Simulation summary

| crystal | symmetry | system | theory | result |
|---|---|---|---|---|
| trigonal SrPtUO₆ | P3̄1c, #163 | - | r²SCAN | energy offset between the first and second valence bands 0.00 eV |
| FeNiPd | C2/m | - | r²SCAN | formation energy from the elements -0.1 eV atom⁻¹ |
| cubic TaRuOsAl | F4̄3m, #216 | - | r²SCAN | D(EF) 0.018 per eV per atom |
| WMoAl2 | P4mm | - | r²SCAN | bulk elastic modulus 189 GPa |
| tetragonal Ba₂RhAuN | P4/mmm, #123 | - | r²SCAN+rVV10 | electric field gradient Vzz at Ba -22.6 ×10²¹ V/m²; EFG asymmetry parameter η at the Ba site 0.10; absolute value of the nuclear quadrupole coupling constant of barium 129 MHz; maximum barium nuclear quadrupole resonance (NQR) frequency 64.6 MHz; electric field gradient Vzz at Rh -19.3 ×10²¹ V/m²; EFG asymmetry parameter η at the Rh site 0.00 |
| orthorhombic Ti₂Cu₃Al | Cmmm, #65 | - | PBEsol | net spin moment 0.2 μ_B/atom |
| monoclinic C₄H₁₂N₂O₁₃Si₆ | C2/c, #15 | - | r²SCAN+rVV10 | hole density-of-states effective mass 11 mₑ; effective density of states for holes at T = 300 K 9.5e+20 per cm³; energy offset between the first and second valence bands 0.00 eV |
| monoclinic Ca₄Ag₅Au₂ | P2/m, #10 | - | r²SCAN | per-atom electron population of the occupied Ag(4d) states 9.9; EF-referenced center of mass of the occupied Ag 4d partial DOS -5.00 eV; per-atom electron population of the occupied Au(5d) states 9.8; EF-referenced center of mass of the occupied Au 5d partial DOS -4.95 eV |
| Y2Mo4O15 | P21/c | Mg on Y's site | r²SCAN with HSE06 band edges | full width at half maximum of the emission band at 300 K for electron capture at charge 0 0.76 eV |
| monoclinic SbB₃O₆ | C2, #5 | - | DD-RSH-CAM with spin-orbit coupling | theoretical Eg 6.7 eV |
| tetragonal Ca₂BiF | P4/nmm, #129 | - | r²SCAN | elastic shear modulus 27.5 GPa; modulus of elasticity 69.2 GPa; Poisson's coefficient ν 0.26; crystallographic density Dx 5.28 g/cm³; bulk modulus under hydrostatic loading 47.5 GPa; universal anisotropic index 0.98 |
| KTl2BrF2 | P21/m | - | r²SCAN+rVV10 | m*h (13° off [101]) 0.59 mₑ; m*h,b 1.2 mₑ; m*h (12° off [101̄]) 2.0 mₑ |